DFT results

Zn2SnGeP4 (space group I-4) by Boltzmann equation in the hybrid HSE06 → fractional contribution of the wave-like channel to κ_ph at room temperature (BTE, HSE06 force constants) 0.24 %, κ_L,max/κ_L,min at room temperature (HSE06, BTE) 1.01, LTC in the most thermally resistive direction at room temperature from the phonon Boltzmann equation at the HSE06 level 32.94 W/mK, mean frequency-normalised phonon linewidth at room temperature from HSE06 Boltzmann transport 0.64 %, mean phonon thermal conductivity at room temperature from Boltzmann transport with the HSE06 hybrid functional 33.06 W/mK, orientation-averaged phonon thermal conductivity at room temperature for a crystallite size of 20 nm, calculated with the HSE06 hybrid functional 3.59 W/mK
HfZr3O8 (space group P1) by Boltzmann equation in the hybrid HSE06 → fractional contribution of the wave-like channel to κ_ph at room temperature (BTE, HSE06 force constants) 6.00 %, κ_L,max/κ_L,min at room temperature (HSE06, BTE) 1.17, LTC in the most thermally resistive direction at room temperature from the phonon Boltzmann equation at the HSE06 level 7.54 W/mK, mean frequency-normalised phonon linewidth at room temperature from HSE06 Boltzmann transport 1.90 %, average lattice thermal conductivity at room temperature (HSE06) 8.1 W/mK